First-principles data

According to HSE06, Ge_Si at the NiSi(101)/Si(111) interface (1.95·10¹⁴ at./cm²) (remark: an idealized interface; the same calculation in r2SCAN failed its lab check) has an energy of segregation from the silicon interior to the interface of -0.04 eV, an energy to transfer the dopant from the NiSi interior to the interface of -0.40 eV, a partition energy in NiSi relative to Si of 0.36 eV and a change in the conduction-band Schottky barrier with dopant segregation (doped − undoped) of 0.00 eV. At the r²SCAN level, Y in place of Ti at the interface of C49-TiSi2(131) on Si(111) (0.65×10¹⁴ per cm²) (remark: an idealized interface; this method failed its lab check) shows a segregation energy E_seg referenced to C49-TiSi2 bulk (negative = favors interface) of -1.67 eV and a change in the conduction-band Schottky barrier with dopant segregation (doped − undoped) of -0.04 eV. At the HSE06 level, N in place of Si at the interface of NiSi(101) on Si(111) (1.95×10¹⁴ per cm²) (remark: another sort of site lies lower; an idealized interface; the same calculation in r2SCAN failed its lab check) shows an energy of segregation from the silicon interior to the interface of -2.33 eV, an energy to transfer the dopant from the NiSi interior to the interface of -4.41 eV, a partition energy in NiSi relative to Si of 2.08 eV and a change in the conduction-band Schottky barrier with dopant segregation (doped − undoped) of 0.29 eV.